Crystal, Space group, Functional, Result
orthorhombic BaCa2Al2Ge2 (barium calcium aluminum germanide), #71, r2SCAN, energy above the convex hull 11 meV per atom; cohesion energy 3.61 eV/atom; density of states at the Fermi level 0.28 per eV per atom; bare electronic specific heat coefficient γ 4.69 mJ/(mol K²); ρ 3.63 g cm⁻³
monoclinic Bi5Sb2O12, #12, r2SCAN, energy above the convex hull 128 meV per atom; cohesion energy 3.95 eV/atom; density of states at the Fermi level 0.08 per eV per atom; bare electronic specific heat coefficient γ 3.6 mJ/(mol K²); ρ 8.28 g cm⁻³; formation energy per atom including spin-orbit coupling -1.169 eV/atom
La3Ni4In7, C2/m, r2SCAN, energy above the convex hull 43 meV per atom; cohesion energy 3.83 eV/atom; density of states at the Fermi level 0.57 per eV per atom; bare electronic specific heat coefficient γ 18.6 mJ/(mol K²); ρ 7.96 g cm⁻³
rhombohedral intermetallic Li3Ni3Sn2, #160, r2SCAN, energy above the convex hull 15 meV per atom; cohesion energy 3.43 eV/atom; density of states at the Fermi level 0.42 per eV per atom; bare electronic specific heat coefficient γ 8.00 mJ/(mol K²); ρ 6.60 g cm⁻³; formation energy per atom including spin-orbit coupling -0.280 eV/atom
tetragonal CaYB12 (calcium yttrium boride), #123, r2SCAN, energy above the convex hull 0.0 meV per atom; cohesion energy 6.23 eV/atom; density of states at the Fermi level 0.07 per eV per atom; bare electronic specific heat coefficient γ 2.4 mJ/(mol K²); ρ 3.10 g cm⁻³
orthorhombic intermetallic SrZn2Al, #63, r2SCAN, energy above the convex hull 65 meV per atom; cohesion energy 2.32 eV/atom; density of states at the Fermi level 0.35 per eV per atom; bare electronic specific heat coefficient γ 3.32 mJ/(mol K²); ρ 4.57 g cm⁻³
rhombohedral ordered HgTe0.5Se0.5, #160, r²SCAN+rVV10, energy above the convex hull 28 meV per atom; cohesion energy 1.85 eV/atom; density of states at the Fermi level 0.019 per eV per atom; bare electronic specific heat coefficient γ 0.08 mJ/(mol K²); ρ 7.92 g cm⁻³; formation energy per atom including spin-orbit coupling -0.195 eV/atom
orthorhombic intermetallic BaAu6Bi2, #71, r²SCAN+rVV10, energy above the convex hull 121 meV per atom; cohesion energy 3.55 eV/atom; density of states at the Fermi level 0.37 per eV per atom; bare electronic specific heat coefficient γ 7.92 mJ/(mol K²); ρ 13.05 g cm⁻³; formation energy per atom including spin-orbit coupling -0.158 eV/atom
orthorhombic intermetallic Co3Pt2Ga8, #65, r2SCAN, energy above the convex hull 44 meV per atom; cohesion energy 4.06 eV/atom; density of states at the Fermi level 0.29 per eV per atom; bare electronic specific heat coefficient γ 9.0 mJ/(mol K²); ρ 9.65 g cm⁻³; formation energy per atom including spin-orbit coupling -0.344 eV/atom
orthorhombic intermetallic Cr2NiPt6, #69, r2SCAN, energy above the convex hull 3 meV per atom; cohesion energy 5.39 eV/atom; density of states at the Fermi level 0.70 per eV per atom; bare electronic specific heat coefficient γ 14.76 mJ/(mol K²); ρ 17.18 g cm⁻³; formation energy per atom including spin-orbit coupling -0.298 eV/atom
orthorhombic intermetallic Sc5Zn2Ga5, #71, r2SCAN, energy above the convex hull 58 meV per atom; cohesion energy 3.70 eV/atom; density of states at the Fermi level 0.39 per eV per atom; bare electronic specific heat coefficient γ 11.2 mJ/(mol K²); ρ 5.31 g cm⁻³
SrNbO3, P4/mbm, r2SCAN, energy above the convex hull 0.0 meV per atom; cohesion energy 6.45 eV/atom; density of states at the Fermi level 0.25 per eV per atom; bare electronic specific heat coefficient γ 3.00 mJ/(mol K²); ρ 5.80 g cm⁻³
tetragonal SrNiSi3 (strontium nickel silicide), #107, r2SCAN, energy above the convex hull 15 meV per atom; cohesion energy 4.54 eV/atom; density of states at the Fermi level 0.31 per eV per atom; bare electronic specific heat coefficient γ 3.60 mJ/(mol K²); ρ 4.50 g cm⁻³
monoclinic Na3Mn2HfS6 (sodium manganese hafnium sulfide), #12, r2SCAN, energy above the convex hull 26 meV per atom; cohesion energy 4.22 eV/atom; density of states at the Fermi level 0.26 per eV per atom; bare electronic specific heat coefficient γ 7.4 mJ/(mol K²); ρ 3.91 g cm⁻³; formation energy per atom including spin-orbit coupling -1.402 eV/atom
Rb3Cu2InF9, C2/m, r2SCAN, energy above the convex hull 36 meV per atom; cohesion energy 3.89 eV/atom; density of states at the Fermi level 0.09 per eV per atom; bare electronic specific heat coefficient γ 3.1 mJ/(mol K²); ρ 4.88 g cm⁻³
tetragonal intermetallic La5CuAg4, #123, r2SCAN, energy above the convex hull 19 meV per atom; cohesion energy 3.73 eV/atom; density of states at the Fermi level 0.78 per eV per atom; bare electronic specific heat coefficient γ 18.3 mJ/(mol K²); ρ 7.30 g cm⁻³
monoclinic CoNbS2 (cobalt niobium sulfide), #14, r2SCAN, energy above the convex hull 152 meV per atom; cohesion energy 5.12 eV/atom; density of states at the Fermi level 0.20 per eV per atom; bare electronic specific heat coefficient γ 1.92 mJ/(mol K²); ρ 5.78 g cm⁻³
orthorhombic intermetallic PuRhBi, #62, r2SCAN, energy above the convex hull 0.0 meV per atom; cohesion energy 4.29 eV/atom; density of states at the Fermi level 0.65 per eV per atom; bare electronic specific heat coefficient γ 4.62 mJ/(mol K²); ρ 13.25 g cm⁻³; formation energy per atom including spin-orbit coupling -0.583 eV/atom
tetragonal intermetallic ScHf2Al2, #127, r2SCAN, energy above the convex hull 85 meV per atom; cohesion energy 5.13 eV/atom; density of states at the Fermi level 0.88 per eV per atom; bare electronic specific heat coefficient γ 10.35 mJ/(mol K²); ρ 7.53 g cm⁻³; formation energy per atom including spin-orbit coupling -0.343 eV/atom
tetragonal intermetallic HfPd14Al, #123, r2SCAN, energy above the convex hull 37 meV per atom; cohesion energy 4.60 eV/atom; density of states at the Fermi level 0.84 per eV per atom; bare electronic specific heat coefficient γ 31.5 mJ/(mol K²); ρ 11.67 g cm⁻³; formation energy per atom including spin-orbit coupling -0.390 eV/atom
monoclinic intermetallic LaY3Ni2, #12, r2SCAN, energy above the convex hull 41 meV per atom; cohesion energy 4.48 eV/atom; density of states at the Fermi level 0.90 per eV per atom; bare electronic specific heat coefficient γ 12.72 mJ/(mol K²); ρ 5.52 g cm⁻³
LaIrAsO, P4/nmm, r2SCAN, energy above the convex hull 0.0 meV per atom; cohesion energy 6.24 eV/atom; density of states at the Fermi level 0.28 per eV per atom; bare electronic specific heat coefficient γ 2.68 mJ/(mol K²); ρ 9.65 g cm⁻³; formation energy per atom including spin-orbit coupling -2.039 eV/atom
tetragonal Ca2IrPd3Ge4 (calcium iridium palladium germanide), #115, r2SCAN, energy above the convex hull 33 meV per atom; cohesion energy 4.61 eV/atom; density of states at the Fermi level 0.38 per eV per atom; bare electronic specific heat coefficient γ 8.9 mJ/(mol K²); ρ 7.97 g cm⁻³; formation energy per atom including spin-orbit coupling -0.692 eV/atom
orthorhombic intermetallic Sr2Mg5In3, #72, r2SCAN, energy above the convex hull 50 meV per atom; cohesion energy 2.20 eV/atom; density of states at the Fermi level 0.54 per eV per atom; bare electronic specific heat coefficient γ 12.6 mJ/(mol K²); ρ 3.76 g cm⁻³